Calculated properties

| Formula | Symmetry | Theory | Longitudinal sound speed of a polycrystal [km/s] | Shear sound speed of a polycrystal [km/s] | Debye temperature from the elastic constants [K] |
|---|---|---|---|---|---|
| Ca2ZnN2 (calcium zinc nitride) | I4/mmm, No. 139 | r2SCAN, from the elastic constants | 6.52 | 3.68 | 478 |